orthorhombic Br2NaO4Sb3 (Amm2); r²SCAN; formation energy per atom: -1.42 eV atom⁻¹
pyrite-type GeN2; PBEsol; formation energy per atom: 0.04 eV atom⁻¹
tetragonal Ca2NiPt3Si4 (P-4m2); r²SCAN; formation energy per atom: -0.93 eV atom⁻¹
tetragonal Rh2Ti3W (P4/mmm); r²SCAN; formation energy per atom: -0.60 eV atom⁻¹
WOs3 (Pmmn); HSE06; formation energy per atom: -0.03 eV atom⁻¹
witherite (barium carbonate); RPBE; formation energy per atom: -2.17 eV atom⁻¹; vs experiment: formation enthalpy = -1219 kJ/mol (witherite, 298 K)
tetragonal PdRuZr4 (P4/mmm); PBEsol; formation energy per atom: -0.45 eV atom⁻¹
monoclinic As3BiGaIn3 (Cm); r²SCAN; formation energy per atom: -0.26 eV atom⁻¹